crystal; space group; method; net magnetization [μ_B/atom]
K2S2O6; P321; DFT-r2SCAN; 0.00